Calculated properties

Task: estimate the r²SCAN result for Pt8B2P [C2/m].
Answer: K0 196 GPa